La3BiO4Se3 (#38) was studied in DFT-r2SCAN (remark: signs depend on the cell's orientation), where its electrons' part of the Pockels coefficient (r42) equals -1.25 pm/V, its electrons' part of the Pockels coefficient (r13) equals -1.54 pm/V, its electrons' part of the Pockels coefficient (r51) equals -3.09 pm/V, its electrons' part of the Pockels coefficient (r23) equals -1.14 pm/V and its electrons' part of the Pockels coefficient (r33) equals -1.01 pm/V.